Computed values

tetragonal red lead
functional: r2SCAN meta-GGA
cell volume V: 525.6 Å³
number of atoms in the cell: 28